Simulation summary

r2SCAN meta-GGA run on Bi2MgTiO6 (P4mm, #99) finished: ΔHf = -2.20 eV/atom